DFT results

GGA-PBEsol predicts that Nb2VRe (P2/m) has a unit cell volume (Z = 1) of 62.02 Å³ and a volume per atom of 15.50 Å³. GGA-PBEsol gives In2Ga2P3As (P3m1) a volume of the unit cell of 186.8 Å³, a number of atoms in the cell of 8 and a volume per atom of 23.35 Å³. r²SCAN gives SrTlF5 (C2/c, #15) a volume of the conventional unit cell (28 atoms) of 530.9 Å³ and a volume per atom of 18.96 Å³. GGA-PBEsol gives ScAuSe2 (R-3m) a unit cell volume (hexagonal axes, Z = 3) of 302.3 Å³. r2SCAN+rVV10 predicts that Ga2O5Se (C2/m, #12) has a volume of the conventional unit cell of 775.0 Å³, a number of formula units Z of 8 and a volume per atom of 12.11 Å³. rigid-ion Morse (force field) gives scandium aluminate perovskite (Pnma, #62) a unit cell volume of 189.9 Å³ and a number of atoms in the cell of 20. r2SCAN+rVV10 predicts that Sc3Se4 (Cmmm, #65) has a volume of the unit cell (Z = 2) of 314.0 Å³. SevenNet-l3i5 (machine-learned potential) gives AlGa3PSb3 (R3m, #160) a volume of the conventional unit cell (hexagonal axes) of 652.1 Å³ and a number of formula units Z of 3. GGA-PBE predicts that Ti2CS (P63/mmc) has a unit-cell volume of 100.1 Å³ and a number of formula units Z of 2. r2SCAN+U gives CoLi4GeO6 (C2, #5) a volume of the unit cell of 196.6 Å³ and a number of formula units Z of 2. r2SCANh predicts that MnNa2Ge2Se6 (I4/mcm, #140) has a cell volume of 1215 Å³ and a number of atoms in the cell of 44. r²SCAN gives Ba2AlNbO6 (Fm-3m) a unit cell volume of 507.4 Å³, a number of formula units Z of 4 and a volume per atom of 12.68 Å³. HSEsol gives SnTi12Zr4Ba15O48 (Cm, #8) a cell volume V of 2075 Å³ and a number of formula units Z of 2. PET-OMat-S (machine-learned potential) gives GaAlSb2 (P-4m2) a cell volume V (4 atoms) of 120.6 Å³. GGA-PBEsol gives BeCd4Te5 (R3m, #160) a conventional cell volume (hexagonal axes, 30 atoms) of 951.6 Å³. r²SCAN gives Ba3GeO (I4/mcm, #140) a cell volume of 618.3 Å³, a number of formula units Z of 4 and a volume per atom of 30.91 Å³. r²SCAN predicts that Co3KO6 (P-31m, #162) has a cell volume (10 atoms) of 129.5 Å³. rMS-RPBEl predicts that Ga4NP2As (R3m, #160) has a unit cell volume (hexagonal axes, 24 atoms) of 456.6 Å³. r²SCAN predicts that TaCo2IrH (P4/mmm) has a cell volume of 53.60 Å³ and a number of atoms in the cell of 5. r²SCAN gives ordered Hf0.25Zr0.75C (Pm-3m, #221) a cell volume (8 atoms) of 103.4 Å³. GGA-PBEsol predicts that HfGa2MgO6 (R3, #146) has a unit-cell volume (hexagonal axes) of 315.3 Å³ and a number of formula units Z of 3. r²SCAN gives wurtzite cadmium telluride (P63mc, #186) a volume of the unit cell (4 atoms) of 141.2 Å³. PET-OMat-S (machine-learned potential) gives CaMnSn (P4/nmm) (remark: not the ground state) a volume of the conventional unit cell (6 atoms) of 152.3 Å³ and a volume per atom of 25.39 Å³. PET-OMAD-S (machine-learned potential) predicts that Sr3SiO (Imma, #74) has a unit cell volume (Z = 4) of 496.5 Å³. HSE gives Hg5W18O54 (P31m) a conventional cell volume (77 atoms) of 1093 Å³ and a volume per atom of 14.20 Å³. SCAN predicts that WNb3O8 (Immm, #71) has a conventional cell volume of 282.7 Å³ and a number of formula units Z of 2. MACE-MPA-0+D3(BJ) (machine-learned potential) gives ThLi2Br6 (P-31m, #162) a volume of the unit cell of 263.1 Å³ and a number of atoms in the cell of 9. r²SCAN predicts that BaLaPd2 (Pmmn) has a unit cell volume of 226.8 Å³ and a number of atoms in the cell of 8. LDA gives ordered Mg0.75Zn0.25O (C2/m, #12) a conventional cell volume (16 atoms) of 148.9 Å³. r²SCAN gives Al2CrO6 (R3m) a cell volume V (hexagonal axes) of 619.9 Å³ and a number of formula units Z of 6. r²SCAN gives In4Co2Hf3 (P-6, #174) a cell volume (9 atoms) of 168.1 Å³. LDA gives InAg2Cu (I4/mmm, #139) a volume of the unit cell of 126.2 Å³ and a number of formula units Z of 2.